post-aragonite BaCO3, N_O, 4e site at (0.25, 0.55, 0.63), most favorable growth conditions for the defect by r2SCAN with HSE06 band edges → formation energy at the VBM for charge state +1 1.64 eV, formation energy at the VBM for charge state 0 2.09 eV, formation energy at the VBM for charge state -1 4.91 eV
ordered CuInTe0.5S1.5 [C2], v_Te, optimal growth conditions for forming the defect by r2SCAN with HSE06 band edges → formation energy at the VBM for charge state +2 0.98 eV, formation energy at the VBM for charge state +1 1.85 eV, formation energy at the VBM for charge state 0 1.01 eV, formation energy at the VBM for charge state -1 2.41 eV, formation energy at the VBM for charge state -2 3.94 eV
CaB2C2 [I4/mcm], v_Ca, optimal growth conditions for forming the defect by r2SCAN with HSE06 band edges → formation energy at the VBM for charge state 0 4.80 eV, formation energy at the VBM for charge state -1 4.82 eV, formation energy at the VBM for charge state -2 4.91 eV
Mg2GeO4 [Imma], Sb_Ge, optimal growth conditions for forming the defect by r2SCAN with HSE06 band edges (remark: further charges may be stable) → formation energy at the VBM for charge state +1 -2.88 eV, formation energy at the VBM for charge state -1 6.06 eV
molybdenite (MoS2) [P63/mmc], Re_Mo, optimal growth conditions for forming the defect by r2SCAN+rVV10 with HSE06 band edges (remark: further charges may be stable; The perfect crystal gains by a distortion that a defect or a carrier set off in another calculation, so it is probably unstable at 0 K, and these numbers are for the undistorted form) → formation energy at the VBM for charge state +1 0.01 eV, formation energy at the VBM for charge state -1 2.53 eV
CaZrSi2O7 [C2], Ca_Zr, optimal growth conditions for forming the defect by r2SCAN with HSE06 band edges → formation energy at the VBM for charge state -1 5.29 eV, formation energy at the VBM for charge state -2 7.58 eV
Ba13Sn8Si6As22 [I-42m], v_Sn, optimal growth conditions for forming the defect by r2SCAN+rVV10 with HSE06 band edges → formation energy at the VBM for charge state +2 0.82 eV, formation energy at the VBM for charge state +1 1.02 eV, formation energy at the VBM for charge state 0 1.28 eV, formation energy at the VBM for charge state -1 2.20 eV, formation energy at the VBM for charge state -2 2.61 eV
Sr6SeS5 [C2/m], N_S, Wyckoff site 4h, x = 0, y = 0.17, z = 0.5, growth conditions giving the lowest defect formation energy by r2SCAN+rVV10 with HSE06 band edges → formation energy at the VBM for charge state +2 0.23 eV, formation energy at the VBM for charge state +1 0.80 eV, formation energy at the VBM for charge state 0 1.41 eV, formation energy at the VBM for charge state -1 3.12 eV
2H-WS2 [P63/mmc], W_S, optimal growth conditions for forming the defect by r2SCAN+rVV10 with HSE06 band edges → formation energy at the VBM for charge state +2 4.28 eV, formation energy at the VBM for charge state +1 4.17 eV, formation energy at the VBM for charge state 0 4.98 eV, formation energy at the VBM for charge state -1 6.82 eV
Hg2BeTe3 [Cmc21], F_Te, 8b (0.15 0.19 0.39), allowed μ_i giving the lowest defect E_form by r2SCAN+rVV10 with HSE06 band edges → formation energy at the VBM for charge state +1 1.36 eV, formation energy at the VBM for charge state -1 2.41 eV, formation energy at the VBM for charge state -2 3.81 eV, formation energy at the VBM for charge state -3 4.94 eV
Zn4TeSe3 [R3m], Dy on Zn's site, site 3a at 0 0 0.75, in the growth that favours it most by r2SCAN+rVV10 with HSE06 band edges → formation energy at the VBM for charge state +1 0.66 eV, formation energy at the VBM for charge state 0 2.15 eV, formation energy at the VBM for charge state -1 4.18 eV
PdSeO4 [C2/c], v_O, Wyckoff position 8f (0.18, 0.08, 0.78), chemical potentials set by the host's decomposition products by r2SCAN with HSE06 band edges (remark: further charges may be stable) → formation energy at the VBM for charge state 0 0.84 eV, formation energy at the VBM for charge state -1 3.09 eV
Er3CuSnS7 [P63], Mg_Cu, optimal growth conditions for forming the defect by r2SCAN with HSE06 band edges (remark: further charges may be stable) → formation energy at the VBM for charge state +1 -0.29 eV, formation energy at the VBM for charge state -1 3.84 eV
ZnGa2O4 [Imma], Zn_i, optimal growth conditions for forming the defect by r2SCAN with HSE06 band edges (remark: further charges may be stable) → formation energy at the VBM for charge state 0 4.75 eV
BiSiTe3 [R-3], Se on Te's site, in the growth that favours it most by r2SCAN+rVV10 with HSE06 band edges → formation energy at the VBM for charge state 0 0.08 eV, formation energy at the VBM for charge state -2 3.07 eV
Bi4Ti3O12 [Pc], Ti vacancy, site 2a at 0.58 0.25 0.36, in the growth that favours it most by r2SCAN with HSE06 band edges → formation energy at the VBM for charge state +2 3.41 eV, formation energy at the VBM for charge state +1 3.99 eV, formation energy at the VBM for charge state 0 4.62 eV, formation energy at the VBM for charge state -4 9.31 eV